Ge7Si9 [Pm] by r2SCAN meta-GGA → energy separation between the two highest valence bands 0.00 eV
monoclinic La(CN2)Br [No. 11] by r2SCAN meta-GGA → energy separation between the two highest valence bands 0.00 eV
KAuCO3 [Ibca] by r2SCAN meta-GGA → energy separation between the two highest valence bands 0.00 eV
tetragonal Cs3Mg2Br5Cl2 [No. 139] by r2SCAN+rVV10 → energy separation between the two highest valence bands 0.00 eV
tetragonal K2C2 [No. 142] by r2SCAN meta-GGA → energy separation between the two highest valence bands 0.00 eV
K4CdAs2 [R-3m] by r2SCAN+rVV10 → energy separation between the two highest valence bands 0.00 eV
TmPaGe2O8 [I-4m2] by r2SCAN meta-GGA → energy separation between the two highest valence bands 0.00 eV
triclinic C7H12INO [No. 2] by r2SCAN+rVV10 → energy separation between the two highest valence bands 0.02 eV
C32H30N6O6V2 [P-1] by r2SCAN+rVV10 → energy separation between the two highest valence bands 1.12 eV
hexagonal KBaAs [No. 194] by r2SCAN+rVV10 → energy separation between the two highest valence bands 1.15 eV
orthorhombic C6H5N3O2 [No. 19] by r2SCAN+rVV10 → energy separation between the two highest valence bands 0.00 eV
monoclinic Li2P2Se6 [No. 12] by r2SCAN meta-GGA → energy separation between the two highest valence bands 0.24 eV
tetragonal CsRb3S2 [No. 115] by r2SCAN+rVV10 → energy separation between the two highest valence bands 0.01 eV
triclinic CaTh(PO4)2 [No. 2] by r2SCAN meta-GGA → energy separation between the two highest valence bands 0.06 eV
tungsten bronze K2LaNb5O15 by r2SCAN meta-GGA → energy separation between the two highest valence bands 0.00 eV
PbAl2Sb2O7 [R32] by r2SCAN meta-GGA → energy separation between the two highest valence bands 0.97 eV
cubic LiRa4Sb3O12 [No. 229] by r2SCAN meta-GGA → energy separation between the two highest valence bands 0.00 eV
orthorhombic NaPbCl3 [No. 63] by r2SCAN+rVV10 → energy separation between the two highest valence bands 0.51 eV
Ti2NiPtGe2 [Pm] by r2SCAN meta-GGA → energy separation between the two highest valence bands 0.01 eV
monoclinic Y2Br3 [No. 12] by r2SCAN+rVV10 → energy separation between the two highest valence bands 0.22 eV
monoclinic Na2InAcF8 [No. 10] by r2SCAN meta-GGA → energy separation between the two highest valence bands 0.03 eV
alpha-Y2TiO5 by r2SCAN meta-GGA → energy separation between the two highest valence bands 0.00 eV
orthorhombic Zn(OH)F [No. 62] by r2SCAN meta-GGA → energy separation between the two highest valence bands 0.00 eV
triclinic ZnSnP2O7 [No. 2] by r2SCAN meta-GGA → energy separation between the two highest valence bands 0.76 eV